Simulation summary

With SevenNet-0+D3(BJ) (machine-learned potential), we obtain for triclinic Be<sub>2</sub>ZnCd<sub>3</sub>Se<sub>6</sub> (beryllium zinc cadmium selenide) in P1 a conventional cell volume of 278.0 Å³ and a number of formula units Z of 1.